Q: What does DFT (PBEsol) give for Hf4CO (space group Imma)?
A: The unit cell volume (24 atoms) is 368.6 Å³ and the volume per atom is 15.36 Å³.

Q: What does HSE06+D3 give for Cd4Se3S (space group Pmn21)?
A: The unit cell volume is 430.2 Å³, the number of atoms in the cell is 16 and the volume per atom is 26.89 Å³.